Computed values

Calculations on Cu₂MgSiSe₂S₂ (C2) with a learned potential, harmonic, at constant volume, without any electrons' part, on a structure that the potential relaxed and DFT didn't yield a harmonic heat capacity at 298 K by a learned potential of 177.6 J/(mol K).